Within PBEsol+DMFT, the (101) surface of RhSn2 (I4/mcm) (4.2 Å film) is found to have a γ_el of 5.085 mJ/(mol K²).
Within r2SCAN+rVV10, C2H12F6N2Si (Pnnm) is found to have a heat capacity at 50 K and constant volume of 60 J/(mol K), a heat capacity at 100 K and constant volume of 122 J/(mol K), a heat capacity at 200 K and constant volume of 202 J/(mol K), a heat capacity at 298 K and constant volume of 253 J/(mol K), a heat capacity at 600 K and constant volume of 361 J/(mol K) and a heat capacity at 1000 K and constant volume of 439 J/(mol K).
Within PBEsol+DMFT, TaVGa (Imma) is found to have a γ_el of 6.552 mJ/(mol K²).
Within r²SCAN, Ni4RhCu4 (I4/mmm) is found to have an energy above the hull (EAH) of 73 meV atom⁻¹, a cohesive energy of 4.33 eV atom⁻¹, a Fermi-level density of states of 0.99 per eV per atom, a bare linear specific-heat coefficient γ_b of 21.06 mJ/(mol K²) and a theoretical density of 9.63 g/cc.
V6Al2C (Immm) was studied in PBEsol+DMFT, where its γ_el equals 17.217 mJ/(mol K²).
Within r²SCAN, MgPtSi (Pnma) is found to have an energy above the hull (EAH) of 2 meV atom⁻¹, a cohesive energy of 4.79 eV atom⁻¹, a Fermi-level density of states of 0.27 per eV per atom, a bare linear specific-heat coefficient γ_b of 1.89 mJ/(mol K²), a theoretical density of 8.56 g/cc and a formation energy with SOC of -0.759 eV atom⁻¹.
Dy2Pt2Pb (P4/mbm) was studied in r2SCAN, harmonic, at constant volume, where its harmonic heat capacity C_V at 298 K (r2SCAN) equals 123.0 J/(mol K).
Within r²SCAN, TmAlB4 (Pbam) is found to have an energy above the hull (EAH) of 0.0 meV atom⁻¹, a Fermi-level density of states of 0.12 per eV per atom, a bare linear specific-heat coefficient γ_b of 1.68 mJ/(mol K²) and a theoretical density of 6.68 g/cc.